Simulation summary

When trigonal MnBiSbO₆ (space group P312, trigonal) is calculated with r2SCAN+U, the volume of the unit cell is 114.0 Å³ and the number of atoms in the cell is 9.